Computed values

formula & space group & method & result \\
\hline
Cd₄Zn₃S₅Te₂ & R3m & HSE06 hybrid DFT & cell volume V (hexagonal axes) 1073 Å³; number of formula units Z 3 \\
P₂Te₃ & C2/m & rVV10 & cell volume V (20 atoms) 568.8 Å³ \\
Ni₄Ge₃Si₃ & P6̄m2 & SevenNet-l3i5 (machine-learned potential) & cell volume V 139.1 Å³; number of formula units Z 1 \\
BaLa₃MgAlO₈ & Amm2 & r2SCAN meta-GGA & cell volume V (Z = 2) 381.4 Å³ \\
RuRh3Be16Al4 & P3m1 & r2SCAN meta-GGA & cell volume V (24 atoms) 226.8 Å³; volume per atom 9.450 Å³ \\
ZrNbSi2 & R-3m & r2SCAN meta-GGA & cell volume V (hexagonal axes) 218.8 Å³; number of formula units Z 3; volume per atom 18.23 Å³ \\
K2AcLaSe4 & P2/m & r2SCAN meta-GGA & cell volume V (Z = 1) 268.6 Å³; volume per atom 33.58 Å³ \\
TiCl₃ (titanium trichloride) & C2/c & r2SCAN+D3(BJ) & cell volume V 726.3 Å³; number of atoms in the cell 32 \\
Cd5SnSe4Te2 & Pmm2 & DFT (PBEsol) & cell volume V 296.4 Å³; number of atoms in the cell 12; volume per atom 24.70 Å³ \\
Bi₃InS₆ & R3m & MACE-MPA-0+D3(BJ) (machine-learned potential) & cell volume V (hexagonal axes) 747.7 Å³; number of atoms in the cell 30 \\
SiC (silicon carbide) & C2/m & GFN1-xTB (tight binding) & cell volume V (16 atoms) 184.9 Å³ \\
Na₂Se₅ & C2/m & MACE-MPA-0 (machine-learned potential) & cell volume V (14 atoms) 372.7 Å³ \\
Ni₂As & P4/nmm & r2SCAN+rVV10 & cell volume V 73.38 Å³; number of formula units Z 2 \\
solid hydrogen peroxide (HO) & - & vdW-DF-cx & cell volume V 113.3 Å³; number of formula units Z 8 \\
CsMnO₄ (cesium permanganate) & F4̄3m & r2SCAN+U & cell volume V (Z = 4) 497.0 Å³ \\
Y₂CuZn₅ & Cmcm & r2SCAN meta-GGA & cell volume V 582.4 Å³; number of formula units Z 4; volume per atom 18.20 Å³ \\
Zr5Au3 & P4/mmm & r2SCAN meta-GGA & cell volume V 166.6 Å³; number of atoms in the cell 8 \\
TiRuO3 & R3c & r2SCAN meta-GGA & cell volume V (hexagonal axes, 30 atoms) 308.2 Å³ \\
omega-titanium & - & DFT (PBEsol) & cell volume V 49.41 Å³; number of atoms in the cell 3 \\
HfWCN & R3m & PET-OMat-S (machine-learned potential) & cell volume V (hexagonal axes, Z = 3) 134.5 Å³; volume per atom 11.21 Å³ \\
Ge5SSe3Te & R3m & DFT (PBEsol) & cell volume V (hexagonal axes, 30 atoms) 666.1 Å³; volume per atom 22.20 Å³ \\
SrCa₂O₃ & Immm & DFT-LDA & cell volume V 180.2 Å³; number of atoms in the cell 12 \\
Al6AsSb5 & Cm & PET-MAD-S 1.6 (machine-learned potential) & cell volume V (Z = 2) 680.7 Å³; volume per atom 28.36 Å³ \\
ScBr₂I & C2/m & DFT-LDA & cell volume V (16 atoms) 494.5 Å³; volume per atom 30.91 Å³ \\
ScGe₂SbSe₅ & Cm & DFT (PBEsol) & cell volume V (Z = 2) 434.6 Å³ \\
Pu₂ZnGa₃ & R3̄m & DFT (PBEsol) & cell volume V (hexagonal axes, 18 atoms) 327.7 Å³; volume per atom 18.20 Å³ \\
Mg₂Si₂PSb₃ & C2 & r2SCAN meta-GGA & cell volume V 440.3 Å³; number of formula units Z 2; volume per atom 27.52 Å³ \\
Ba₃SrAu₂O & Immm & MACE-MPA-0 (machine-learned potential) & cell volume V (Z = 2) 466.4 Å³ \\
Ag₂TlInI₄ & P2/m & r2SCAN+rVV10 & cell volume V 270.1 Å³; number of formula units Z 1 \\
Li₇N₂Cl & R3̄m & r2SCAN meta-GGA & cell volume V (hexagonal axes) 354.3 Å³; number of formula units Z 3 \\
Mg₄S₃Te & Cm & r2SCAN meta-GGA & cell volume V (16 atoms) 402.4 Å³ \\
V₅Pt & C2/m & HSE06 hybrid DFT & cell volume V (Z = 2) 158.8 Å³ \\